Computed values

| Formula | Symmetry | Theory | ρ_ph(77 K) from Ziman's formula (r2SCAN, with any SOC correction) [μΩ cm] |
|---|---|---|---|
| Ag4Au3 | Immm | the Boltzmann equation for a metal (r2SCAN, scaled by Ziman's formula, with PBEsol's spin-orbit correction) | 0.72 |